Simulation summary

formula, space group, functional, result
Li2MgSiS4, #82, DFT-PBEsol, conventional cell volume 320.1 Å³; number of formula units Z 2
Rb2NaLiCa4I12, #14, r2SCAN+rVV10, conventional cell volume 3199 Å³; number of atoms in the cell 80
indium gallium aluminum arsenide (InGa3AlAs5), #160, DFT-PBEsol, conventional cell volume (hexagonal axes) 713.2 Å³; number of formula units Z 3; volume per atom 23.77 Å³
La2Au2Cd, P4/mbm, DFT-r2SCAN, conventional cell volume 266.7 Å³; number of formula units Z 2
Ta-Ru-Al compound Ta2RuAl5, #123, DFT-r2SCAN, conventional cell volume (8 atoms) 124.1 Å³
vanadium nitride (V8N), #136, DFT-r2SCAN, conventional cell volume 222.8 Å³; number of formula units Z 2
Lu-Au compound LuAu4, #87, PET-MAD-S 1.6 (machine-learned potential), conventional cell volume (Z = 2) 187.5 Å³; volume per atom 18.75 Å³
B2 IrAl, #221, DFT-r2SCAN, conventional cell volume 26.80 Å³; number of atoms in the cell 2; volume per atom 13.40 Å³